Simulation summary

1. CaO2 (Pna21): DFT (r2SCAN) average lattice thermal conductivity at 300 K 7.938 W m⁻¹ K⁻¹, average lattice thermal conductivity of the isotopically pure crystal at 300 K 8.003 W m⁻¹ K⁻¹
2. ZnInGaSe2STe (P1): DFT (PBEsol) calculated E_g 1.12 eV
3. Tl(0001)–β-gallia-type Al2O3(100) interface: r2SCAN+rVV10 (remark: this method failed a lab check: a work of adhesion's change between two substrates) work of separation W_sep 0.390 J/m^2, work of adhesion W_ad (at most 2γ_metal) 0.393 J/m^2, wetting angle 99.3 deg
4. CsNa2PSe4 (I-42m): hybrid DFT (HSE06) calculated smallest direct band-gap energy E_g,dir 2.75 eV, calculated band gap including spin-orbit coupling 2.70 eV
5. ScPd4Ga3 (R3): DFT (r2SCAN) incompressibility 147 GPa
6. a-Hf22Ba9.9Zr2.6Si2.2O63.4: DFT (r2SCAN) (remark: a learned potential made the glass) total dielectric constant (electronic + ionic) 15.719
7. rutile FeF2 (P42/mnm), at 300 K: r2SCAN+U phonon frequency below which 50% of the heat is carried for a grain size of 100 nm 102 cm^-1, phonon frequency below which 90% of the heat is carried for a grain size of 100 nm 226 cm^-1
8. RaCoO2Br (Cmcm): r2SCAN+U m*_DOS (electrons) 4.8 m₀, conduction-band effective DOS at 300 K 2.6e+20 cm^-3, CB1–CB2 separation within the CBM spin channel 0.48 eV, effective mass (holes) 6.9 m₀, valence band DOS mass 12 m₀, valence band effective density of states N_v at 300 K 9.8e+20 cm^-3
9. Ba2BiCoO5 (Cmc21): r2SCAN+U size of the spin moment per cobalt atom with spin-orbit interaction included 2.74 Bohr magnetons
10. YZnGe (P63/mmc), holes: HSE06+SOC thermopower S with 1e+18 carriers/cm³ at 600 K -13 μV/K, thermopower S with 1e+19 carriers/cm³ at 600 K -13 μV/K, thermopower S with 1e+20 carriers/cm³ at 600 K -13 μV/K, thermopower S with 1e+21 carriers/cm³ at 600 K -14 μV/K
11. Y18MnMo5O36 (P-3): r2SCAN+U (remark: the magnetic order is undecided) magnetic moment 0.05 μ_B/atom
12. Fe2Ni7Zn2 (P-1): DFT (r2SCAN) mean atomic volume 11.2 Å^3/atom
13. NaCl-type AmTe(100) surface: DFT (r2SCAN) γ_surf 0.42 J/m^2
14. Na2Te2O5 (C2/c), interstitial O: r2SCAN with HSE06 band edges (remark: further charges may be stable) trap level E_t − E_v (-/2-) 2.73 eV, trap depth E_c − E_t (-/2-) 1.36 eV
15. MoRh2Pt4 (C2/m): DFT (r2SCAN) ω_p 4.25 eV, Fermi velocity v_F (rms) 3.53 ×10⁵ m/s, interconnect figure of merit ρλ 10.8 ×10⁻¹⁶ Ω m², lowest plasma frequency ω_p 3.99 eV, largest principal value of ω_p 4.50 eV, electrical resistivity times electron mean free path (ρ·λ) for transport along the best axis 9.85 ×10⁻¹⁶ Ω m²
16. CsTlVS3 (P-1): r2SCAN+rVV10 mean atomic volume 29.6 Å^3/atom
17. Sc4Te5Se (C2/m): r2SCAN+rVV10 occupation n_3d per Sc atom 1.7, normalized first moment of the occupied Sc 3d projected density of states about E_F -2.57 eV, occupation n_5s per Te atom 1.8, normalized first moment of the occupied Te 5s projected density of states about E_F -10.78 eV, occupation n_5p per Te atom 4.6, normalized first moment of the occupied Te 5p projected density of states about E_F -2.30 eV
18. Cu3Ni3Sn2 (P-6m2), 1 + 1 superlattice: PET-OMat-S (machine-learned potential) VRH shear modulus G 44.32 GPa, Hill Young's modulus E_H 120.0 GPa, highest Γ-point phonon frequency of the simulation cell 237.3 cm^-1, ν_H 0.354, polycrystalline longitudinal sound velocity 4.607 km/s, speed of sound (shear waves, polycrystal) 2.192 km/s
19. LiNb3O8 (Cmcm), O vacancy, site 4c at 0 0.92 0.25, in the growth that favours it most: r2SCAN with HSE06 band edges (remark: further charges may be stable) E_form at the VBM (q = +2) -4.68 eV, E_form at the VBM (q = +1) -0.98 eV, E_form at the VBM (q = 0) 2.97 eV
20. Ba2Pd6AuSb (C2/m), 121Sb Mössbauer spectrum: DFT (r2SCAN) Sb Mössbauer shift δ (w.r.t. InSb) 1.88 mm/s, Sb quadrupole coupling constant 5.99 mm/s, V_zz(Sb) -13.7 ×10²¹ V/m², quadrupole asymmetry parameter for antimony 0.54
21. WMoNiAl (F-43m): DFT (LDA) mean atomic volume 13.7 Å^3/atom
22. Ag3Ga8Al2 (C2/m): DFT (r2SCAN) mean Bader charge on silver atoms -0.21 e, mean Bader charge on gallium atoms -0.19 e, mean Bader charge on aluminum atoms 1.08 e
23. MgHf5N6 (C2/m): DFT (r2SCAN) 46 component of the elastic stiffness tensor in Voigt notation 28.6 GPa
24. ilmenite-type ZnTiO3 (R-3), interstitial N: the study of a defect (r2SCAN, against HSE06's band edges) defect formation energy E_f (E_F at midgap, most favorable chemical potentials) 5.60 eV, formation energy of the interstitial with the Fermi level at midgap, referenced to the pure element 4.57 eV
25. Li2PO2N (Cmc21): DFT (r2SCAN) strongest infrared line wavenumber 1046 cm^-1, integrated intensity of the strongest infrared absorption band 760 km/mol, sum of IR intensities 4358 km/mol, highest infrared-active longitudinal optical mode frequency 1188 cm^-1
26. film of cubic ZnSe(110) on tetragonal GeO2(110): r2SCAN+rVV10 with HSE06 band edges valence band offset (ZnSe relative to GeO2) 3.23 eV, conduction band offset (ZnSe relative to GeO2) 1.82 eV
27. RbKPuBr6 (Cc): r2SCAN+U E_hull 11 meV per atom, mass density 4.31 g/cc
28. C15H17AgN2O2S (P-1): r2SCAN+rVV10 44 component of the elastic stiffness tensor in Voigt notation 5.3 GPa, 55 component of the elastic stiffness tensor in Voigt notation 7.9 GPa, 66 component of the elastic stiffness tensor in Voigt notation 8.6 GPa, 14 component of the elastic stiffness tensor in Voigt notation 0.9 GPa, 15 component of the elastic stiffness tensor in Voigt notation -4.7 GPa, 16 component of the elastic stiffness tensor in Voigt notation -0.2 GPa
29. MgTi2W (P4/mmm): DFT (r2SCAN) bare intraband plasma frequency ħω_p 3.48 eV, smallest principal Drude plasma energy ħω_p 2.87 eV, lowest plasmon energy 15.09 eV, solar absorptance of an opaque sample 44 %, visible light transmittance of a 10 nm film 21 %, hyperbolic bandwidth 0.00 eV
30. Y2MoSiO8 (I-4): DFT (r2SCAN) static dielectric constant ε_0 15.5
31. Co2NbTe3 (P21/m): r2SCAN+rVV10 density of states at the Fermi energy 0.27 per eV per atom
32. BaAg2SnF8 (P2/m): DFT (r2SCAN) highest infrared-active longitudinal optical mode frequency 580 cm^-1